When a complex of an O substitutional on P and a Si substitutional on In in zinc-blende indium phosphide is calculated with DFT-HSE06 (remark: shallow levels aren't counted), the highest stable charge is 2 e and the lowest stable charge is 0 e.
When a complex of substitutional Ge and interstitial C in carbon (C) in Fd3̄m is calculated with DFT-HSE06 (remark: shallow levels aren't counted), the highest stable charge is 1 e.
We ran DFT-HSE06 on S on O's site next to a vacancy of Ga in β-Ga2O3 in C2/m (remark: S_O–v_Ga(+5) may not be converged; S_O–v_Ga can rearrange into a lower defect; shallow levels aren't counted) and found that its highest stable charge is 5 e.
When a complex of an O substitutional on As and a missing Al atom in B3 aluminum arsenide is calculated with DFT-HSE06 (remark: shallow levels aren't counted), the highest stable charge is 1 e and the lowest stable charge is -2 e.
We ran DFT-HSE06 on Sn on Si's site next to interstitial N in diamond cubic Si in Fd-3m (remark: shallow levels aren't counted) and found that its highest stable charge is 1 e and its lowest stable charge is -1 e.